## CaIn<sub>4</sub>Ga<sub>2</sub> (space group #125)
r2SCAN results
cohesive energy (E<sub>coh</sub>): 2.75 eV/atom
DOS(E<sub>F</sub>): 0.29 per eV per atom
bare electronic specific heat coefficient γ: 4.83 mJ/(mol K²)
volumetric mass density: 6.16 g/cm3

## V4CrAl3 (space group Pmmn)
r2SCAN results
cohesive energy (E<sub>coh</sub>): 4.29 eV/atom
DOS(E<sub>F</sub>): 0.73 per eV per atom
bare electronic specific heat coefficient γ: 13.84 mJ/(mol K²)
volumetric mass density: 4.89 g/cm3